InRuLa in C2/m by DFT-r2SCAN → E_hull 9 meV atom⁻¹, E_coh 4.69 eV/atom, N(EF) 0.63 per eV per atom, bare Sommerfeld coefficient 4.47 mJ/(mol K²), density 8.22 g cm⁻³
Al3Pd2Hf3 in P-62m by PBEsol+DMFT → Sommerfeld coefficient γ 11.784 mJ/(mol K²)
1T-NbS2, -0.5% [0001] uniaxial strain by PBEsol+DMFT → Sommerfeld coefficient γ 5.172 mJ/(mol K²); vs expt.: unstrained NbS2 (phase not stated): Sommerfeld coefficient 10.71 mJ/(mol K²)
In3PtRh2Y3 in P-62m by PBEsol+DMFT → Sommerfeld coefficient γ 11.907 mJ/(mol K²)
Mn2FeC6N6 in P-31m by DFT-r2SCAN → isochoric heat capacity CV at T = 50 K 39 J/(mol K), isochoric heat capacity CV at T = 100 K 110 J/(mol K), isochoric heat capacity CV at T = 200 K 206 J/(mol K), isochoric heat capacity CV at T = 298 K 255 J/(mol K), isochoric heat capacity CV at T = 600 K 312 J/(mol K), isochoric heat capacity CV at T = 1000 K 342 J/(mol K)
zircon-type VYO4 by DFT-r2SCAN → mean coefficient of linear thermal expansion at T = 300 K 3.833 ppm/°C, Grüneisen constant γ at 300 K 0.691, isobaric heat capacity Cp at T = 300 K 110.76 J/(mol K), entropy at 298.15 K 113.04 J/(mol K); vs expt.: linear thermal expansion coefficient 7.3 10⁻⁶/K, heat capacity 115 J/(mol K) (zircon, 298 K)
Fe5Mn3 in Cmmm by DFT-r2SCAN → E_hull 83 meV atom⁻¹, E_coh 4.04 eV/atom, N(EF) 0.63 per eV per atom, bare Sommerfeld coefficient 12.00 mJ/(mol K²), density 7.47 g cm⁻³
SrMgPt2Zn in I-4m2 by DFT-r2SCAN → E_hull 21 meV atom⁻¹, E_coh 4.08 eV/atom, N(EF) 0.35 per eV per atom, bare Sommerfeld coefficient 4.15 mJ/(mol K²), density 9.20 g cm⁻³, E_form (SOC) -0.772 eV/atom
Mn4Cr3 in I4/mmm by PBEsol+DMFT → Sommerfeld coefficient γ 36.239 mJ/(mol K²)
SnSi5 in P3m1 by DFT-PBEsol → lowest zone-centre optic mode frequency (negative when imaginary) 65.88 1/cm, mean coefficient of linear thermal expansion at T = 300 K 2.517 ppm/°C, in-plane (⊥ c) coefficient of linear thermal expansion at 300 K 2.353 ppm/°C, CTE ∥ c at 300 K 2.846 ppm/°C, Grüneisen constant γ at 300 K 0.383, isobaric heat capacity Cp at T = 300 K 125.64 J/(mol K)
YNiIrSi2 in I-4m2 by DFT-r2SCAN → E_hull 35 meV atom⁻¹, E_coh 6.04 eV/atom, N(EF) 0.34 per eV per atom, bare Sommerfeld coefficient 4.00 mJ/(mol K²), density 8.39 g cm⁻³, E_form (SOC) -0.985 eV/atom
SnCo2Hf in Pm-3m by PBEsol+DMFT → Sommerfeld coefficient γ 20.856 mJ/(mol K²)
Sc3TiNi4 in P4/mmm by DFT-r2SCAN → E_hull 23 meV atom⁻¹, E_coh 4.86 eV/atom, N(EF) 0.64 per eV per atom, bare Sommerfeld coefficient 12.08 mJ/(mol K²), density 5.76 g cm⁻³
GaHf2Si in P21/m by DFT-r2SCAN → E_hull 0.0 meV atom⁻¹, E_coh 5.81 eV/atom, N(EF) 0.38 per eV per atom, bare Sommerfeld coefficient 3.56 mJ/(mol K²), density 10.68 g cm⁻³, E_form (SOC) -0.757 eV/atom
Y5Te3 in P63/mcm by r2SCAN+rVV10 → E_hull 95 meV atom⁻¹, E_coh 4.76 eV/atom, N(EF) 0.51 per eV per atom, bare Sommerfeld coefficient 9.68 mJ/(mol K²), density 6.38 g cm⁻³, E_form (SOC) -1.100 eV/atom
Al3TiZr5 in P63/mcm by DFT-r2SCAN → E_hull 24 meV atom⁻¹, E_coh 5.26 eV/atom, N(EF) 0.76 per eV per atom, bare Sommerfeld coefficient 16.20 mJ/(mol K²), density 5.37 g cm⁻³
Cr2Mn3 in I4/mmm, double counting: fixed, bands: r2scan, kelvin: 600 by r2SCAN+DMFT at 600 K with a fixed double counting → percentage of magnetic-ion-derived states at the poorer edge of the DMFT gap Eg, reported as 0 if Eg is zero or set by a wide band 0.00 %, electronic heat capacity coefficient by DMFT 40.5 mJ/(mol K²)
ZnCo2RuSc4 in R-3m by PBEsol+DMFT → Sommerfeld coefficient γ 15.336 mJ/(mol K²)
In3La10Sb3 in P-62m by DFT-r2SCAN → E_hull 35 meV atom⁻¹, E_coh 4.22 eV/atom, N(EF) 0.61 per eV per atom, bare Sommerfeld coefficient 23.0 mJ/(mol K²), density 6.36 g cm⁻³, E_form (SOC) -0.840 eV/atom
Sc4ZnSnO in Cmcm by DFT-r2SCAN → E_hull 96 meV atom⁻¹, E_coh 4.63 eV/atom, N(EF) 0.32 per eV per atom, bare Sommerfeld coefficient 5.32 mJ/(mol K²), density 4.65 g cm⁻³, E_form (SOC) -1.251 eV/atom
Ni5Si in Cmmm, (010) surface, 10.2 Å film by PBEsol+DMFT → Sommerfeld coefficient γ 45.036 mJ/(mol K²)
Zr5Ge2Bi2 in Cmce by r2SCAN, harmonic → first phonon band gap edge ratio from r2SCAN (upper/lower, 1 when there is no gap) 1, r2SCAN zero-point vibrational energy 27.5 meV atom⁻¹, vibrational contribution to the entropy at 298 K using the r²SCAN functional 325.8 J/(mol K)
Rh5TiHf2 in Pbam by DFT-r2SCAN → E_hull 0.0 meV atom⁻¹, E_coh 6.51 eV/atom, N(EF) 0.47 per eV per atom, bare Sommerfeld coefficient 8.80 mJ/(mol K²), density 12.33 g cm⁻³, E_form (SOC) -0.937 eV/atom
Pt5Mn in Cmmm by DFT-r2SCAN → E_hull 0.0 meV atom⁻¹, E_coh 5.63 eV/atom, N(EF) 0.77 per eV per atom, bare Sommerfeld coefficient 10.86 mJ/(mol K²), density 18.89 g cm⁻³, E_form (SOC) -0.341 eV/atom